Computed values

crystal & symmetry & functional & result \\
\hline
Li2SiSe2S & Cmc21 & HSE06 & unit cell volume 520.8 Å³; number of atoms in the cell 24; volume per atom 21.70 Å³ \\
BaNb2O6 & C2/m & MACE-MPA-0+D3(BJ) (machine-learned potential) & unit cell volume 287.3 Å³; number of atoms in the cell 18 \\
Zn$_3$Ca$_2$Ba$_2$HgO$_8$ & P4/mmm & r²SCAN & volume of the unit cell 244.8 Å³; number of formula units Z 1 \\
pyrochlore V$_2$Lu$_2$O$_7$ & - & r2SCAN+U & unit cell volume (88 atoms) 971.5 Å³; volume per atom 11.04 Å³ \\
CdI2-type MgI$_2$ & - & r2SCAN+D4 & cell volume V 104.8 Å³; number of formula units Z 1 \\
Mg$_5$Cd$_2$S$_7$ & R3m & PBEsol & cell volume V (hexagonal axes) 973.2 Å³; number of atoms in the cell 42 \\
Zn$_4$SSePo$_2$ & I$\bar{4}$2m & LDA & unit-cell volume 408.0 Å³; number of formula units Z 2 \\
CdAg$_2$SiTe$_3$S & Cm & r²SCAN & volume of the conventional unit cell (16 atoms) 463.0 Å³; volume per atom 28.94 Å³ \\
AlGa$_3$PSb$_3$ & Cm & sX-LDA & volume of the conventional unit cell 411.4 Å³; number of atoms in the cell 16 \\
AlIn$_2$N$_3$ & P3m1 & PBE & cell volume (Z = 1) 86.90 Å³ \\
WO3 & P4/nmm & PET-MAD-S 1.6 (machine-learned potential) & cell volume 111.1 Å³; number of atoms in the cell 8; volume per atom 13.89 Å³ \\
Sn$_2$Pd$_3$Sc$_2$ & R3m & OFR2 & cell volume V (hexagonal axes) 396.4 Å³; number of formula units Z 3 \\
Zn$_3$MgTe$_4$ & I$\bar{4}$2m & r2SCANh & cell volume (16 atoms) 476.8 Å³ \\
Y$_2$CsF$_7$ & Cmmm & SevenNet-l3i5 (machine-learned potential) & cell volume V 368.8 Å³; number of atoms in the cell 20 \\
Ta$_4$GeC$_2$S & P$\bar{6}$m2 & r²SCAN & unit cell volume 111.0 Å³; number of formula units Z 1; volume per atom 13.88 Å³ \\
Al$_2$SiCN$_2$ & Cmc2$_1$ & r²SCAN & conventional cell volume 249.8 Å³; number of atoms in the cell 24; volume per atom 10.41 Å³ \\